* Ti3Fe3Bi7O21 (Cm, #8): r²SCAN+U Bi 6s orbital occupancy per atom 1.7, VBM-referenced center of mass of the occupied Bi 6s partial DOS -8.73 eV, Bi 6p orbital occupancy per atom 1.3, VBM-referenced center of mass of the occupied Bi 6p partial DOS -3.82 eV, Fe 3d orbital occupancy per atom 5.7, VBM-referenced center of mass of the occupied Fe 3d partial DOS -5.64 eV
* SnZr2Tl2Se6 (C2/m, #12): r²SCAN+rVV10 Tl 6s orbital occupancy per atom 1.9, VBM-referenced center of mass of the occupied Tl 6s partial DOS -4.90 eV, Tl 6p orbital occupancy per atom 0.9, Zr 4d orbital occupancy per atom 2.6, Sn 5s orbital occupancy per atom 1.9, VBM-referenced center of mass of the occupied Sn 5s partial DOS -5.41 eV
* AlNiTh (P-62m, #189): r2SCAN meta-GGA Th 6d orbital occupancy per atom 3.0, EF-referenced center of mass of the occupied Th 6d partial DOS -2.55 eV, Th 5f orbital occupancy per atom 0.6, EF-referenced center of mass of the occupied Th 5f partial DOS -1.61 eV, Ni 3d orbital occupancy per atom 8.8, EF-referenced center of mass of the occupied Ni 3d partial DOS -2.29 eV